DFT results

crystal	space group	functional	result
tetragonal Ag4CdSc5	P4/mmm	r2SCAN+D3(BJ)	cell volume V (10 atoms) 198.9 Å³
Zr2WN4	P-1	HSE06	unit cell volume 346.9 Å³; number of formula units Z 4